DFT-r2SCAN predicts that Hf₃GaC₂ (P6₃/mmc) has a G-modulus of 130 GPa and a modulus of elasticity in tension of 311 GPa.
DFT-PBEsol predicts that Mg₃ZnO (Pm3̄m) has a lowest Γ-point phonon frequency excluding acoustic modes (imaginary reported as negative) of 147.6 cm^-1.
r2SCAN+rVV10 predicts that CsSrMnS₄ (P2₁/m) has an electron effective mass m* of 1.30 m_e.
DFT-r2SCAN predicts that BaSrCu2Se2F2 (P4mm) has an electron effective mass for density of states calculations of 0.33 m_e, a CB effective density of states at room temperature of 4.7e+18 cm^-3, an energy offset of the second conduction band from the first of 0.04 eV, an effective mass of holes of 1.0 m_e, a DOS effective mass m*_DOS (holes) of 3.7 m_e and a valence-band effective DOS at room temperature of 1.8e+20 cm^-3.
DFT-HSE06 predicts that Rb₂NaScBr₆ (Fm3̄m) has a theoretical band gap of 4.52 eV.
r2SCAN+rVV10 predicts that C16H8F4I2N2S (C2/c) has a N-site Vzz of -8.44 ×10²¹ V/m², an electric field gradient asymmetry η at the nitrogen nucleus of 0.25, an abs(CQ) for N of 4.17 MHz, a highest ν_NQR(N) of 3.39 MHz, a S-site Vzz of -22.0 ×10²¹ V/m² and an electric field gradient asymmetry η at the sulfur nucleus of 0.85.
r2SCAN + spin-orbit coupling gives K2BiWO4(PO4) (Ibca) a r2SCAN band gap with spin-orbit coupling of 3.95 eV.
DFT-r2SCAN predicts that La5Au4Ga (P4/mmm) has a La–Au nearest-neighbor distance of 3.25 Å and a La–Ga nearest-neighbor distance of 3.27 Å.
r2SCAN-L gives W₂RuPt (P4/mmm) a V/N of 15.2 Å3/atom.
DFT-r2SCAN gives Ca₂LaGaN (P4/mmm) a heat of formation of -0.84 eV atom⁻¹.
r2SCAN+rVV10 predicts that C6H10EuN3O11P2 (C2/c) has an isochoric specific heat capacity (298 K) of 0.723 kJ/(kg K).
DFT-r2SCAN predicts that ZrTeO5 (C2/c) (at 600 K) has a median vg (heat carriers, lowest-κ direction) of 2.7 km/s and a median phonon lifetime (heat-carrying modes, minimum-κ direction) of 2.9 ps.
r2SCAN with HSE06 band edges gives Y on Sr's site in SrAlF5 (P21/c) (site 4e at 0.26 0.72 0.54, in the growth that favours it most) a defect formation energy ΔHD,q (q = +1, EF = EV) of -6.05 eV, a defect formation energy ΔHD,q (q = 0, EF = EV) of 2.73 eV and a defect formation energy ΔHD,q (q = -1, EF = EV) of 12.42 eV.
r2SCAN+rVV10 shifted to the HSE06 gap predicts that TlHg₅Cl₁₁ (C2/m) has a photon energy hν at the 1 per micron onset of direct absorption of 4.36 eV, a theoretical onset–gap separation (E_onset − E_gap) of 0.65 eV, a photon energy hν at the 10 per micron onset of direct absorption of 4.91 eV, an optical absorption coefficient for vertical transitions at a wavelength of 589 nm of 0.00 per μm and an ideal PCE at 0.5 μm absorber thickness (direct transitions only) of 0.0 %.
SevenNet-l3i5 (machine-learned potential) predicts that ScPd₂Si₂ (I4/mmm) has a V/N of 16.4 Å3/atom.
r2SCANh gives LiPbN (P6₃mc) a theoretical smallest valence-to-conduction band gap at the same k-point of 1.913 eV.
DFT-r2SCAN predicts that La5Ta2O12 (C2/m) has a phonon free energy at 50 K of 55 meV atom⁻¹, a phonon free energy at 100 K of 53 meV atom⁻¹, a phonon free energy at 200 K of 41 meV atom⁻¹, a phonon free energy at 298 K of 22 meV atom⁻¹, a phonon free energy at 600 K of -77 meV atom⁻¹ and a phonon free energy at 1000 K of -265 meV atom⁻¹.
HSE06+BSE predicts that Si₂CN₄ (Aea2) (uniaxial [100] strain of +2.4%) has an EB of the lowest-lying direct exciton of 1.607 eV and a real part of the complex refractive index at 589 nm with excitonic effects of 1.899.
PET-OMAD-S (machine-learned potential) gives ScHfAs (P4/nmm) a bulk modulus B of 100 GPa.
DFT-r2SCAN predicts that CaPd₂In₂ (P2₁/m) has a R at λ = 450 nm of 46 %, a R at λ = 550 nm of 54 %, a R at λ = 633 nm of 61 % and a R at λ = 650 nm of 62 %.
HSE06+D3 gives tetragonal BiOCl (P4/nmm) a theoretical band gap of 3.61 eV. As measured, BiOCl (P4/nmm) has a band gap of 3.46 eV (matlockite (PbFCl type), single crystal, indirect).
DFT-r2SCAN gives Lu₃Tl₅ (Cmcm) a Lu–Tl nearest-neighbor distance of 3.05 Å.
DFT-r2SCAN gives Au₃SbS₃ (R3c) an Au-projected ⟨ωph⟩ of 73 cm^-1, a Sb-projected ⟨ωph⟩ of 108 cm^-1 and a S-projected ⟨ωph⟩ of 280 cm^-1.
r2SCAN+U gives Tb₂CuGe₄O₁₂ (P1̄) an average Bader volume per Tb atom of 14.0 Å^3, an average Bader volume per Cu atom of 10.6 Å^3, an average Bader volume per Ge atom of 7.8 Å^3 and an average Bader volume per O atom of 15.2 Å^3.
r2SCAN+rVV10 predicts that KSrI₂Br (Cmcm) has an electron effective mass for density of states calculations of 0.70 m_e, a CB effective density of states at room temperature of 1.5e+19 cm^-3, an energy offset of the second conduction band from the first of 0.17 eV, an effective mass of holes of 1.9 m_e, a DOS effective mass m*_DOS (holes) of 1.7 m_e and a valence-band effective DOS at room temperature of 5.5e+19 cm^-3.
DFT-r2SCAN predicts that RbK₂CuF₈ (P2/m) has a Rb-site Vzz of 5.37 ×10²¹ V/m², an electric field gradient asymmetry η at the rubidium nucleus of 0.67, an abs(CQ) for Rb of 17.3 MHz, a highest ν_NQR(Rb) of 9.29 MHz, a K-site Vzz of 1.35 ×10²¹ V/m² and an electric field gradient asymmetry η at the potassium nucleus of 0.14.
r2SCAN+rVV10 predicts that Cs2AuHgCl (P4/nmm) has a convex hull distance ΔE_hull of 51 meV atom⁻¹, a cohesive energy Ec of 2.55 eV atom⁻¹, a mass density of 6.23 g/cm3 and a formation enthalpy with spin-orbit coupling of -1.050 eV atom⁻¹.
DFT-PBEsol gives substitutional molybdenum on the titanium site (Mo_{Ti}) (site 1 of 2) in ordered Hf₀.₅Ti₂.₅NbN₄ (I4/mmm) (substituted fraction x = 1/10) a lattice parameter a of 6.083 Å, a lattice constant c of 8.592 Å, an average distance from the impurity site to the 6 nearest atoms of 2.195 Å and a ΔV/V (per-atom volumes) of 0.255 %.
DFT-r2SCAN predicts that the (110) surface of Y2Sc2O (P4/mmm) (ending in Sc2O over 2 Y and, on the other side, ending in 2 Y over Sc2O) has a mean surface excess energy per unit area of 1.17 J/m² and an isotropic part of the mean tensile surface stress of 1.2 N/m.
DFT-r2SCAN gives La2GeSi3 (Imm2) a R at λ = 450 nm of 46 %, a R at λ = 550 nm of 52 %, a R at λ = 633 nm of 56 % and a R at λ = 650 nm of 57 %.
DFT-PBEsol gives bismuth trisulfide (P2₁/m) a theoretical band gap of 1.06 eV. In experiments on Bi2S3 (Pnma), the band gap is 1.3 eV (298 K).
DFT-r2SCAN gives Pd₆In₂H (Fm3̄m) a Pd-site Vzz of -5.99 ×10²¹ V/m², an electric field gradient asymmetry η at the palladium nucleus of 0.00, an abs(CQ) for Pd of 95.5 MHz, a highest ν_NQR(Pd) of 28.7 MHz, an In-site Vzz of 0.00 ×10²¹ V/m² and a H-site Vzz of 0.00 ×10²¹ V/m².